Calculated properties

Task: estimate the DFT-HSE06 result for F on O's site next to Mg on Hf's site in monoclinic HfO2 in P21/c (remark: the host may rearrange around F_O–Mg_Hf(+1); the host may rearrange around Mg_Hf(+2)).
Answer: binding energy (positive if they attract) (Fermi level at the host's own trapped hole's level) -0.01 eV

Task: estimate the DFT-HSE06 result for Ge on Si's site next to interstitial F in 4H-SiC in P63mc.
Answer: binding energy (positive if they attract) (Fermi level at the valence band's top) -0.06 eV, binding energy (positive if they attract) (Fermi level at mid-gap) 0.08 eV, binding energy (positive if they attract) (Fermi level at the conduction band's bottom) 0.08 eV and binding energy (positive if they attract) (between neutral defects) 0.08 eV